Simulation summary

Calculations on tetragonal MnCs₃F₇ (space group P4/mbm, #127) with r²SCAN+U yield a bulk over shear modulus of 2.41, a longitudinal sound speed of 3.03 km/s, a transverse sound speed of 1.57 km/s, a mean sound speed of 1.76 km/s, a Debye temperature of 193 K and a minimum lattice thermal conductivity of 0.47 W/(m K).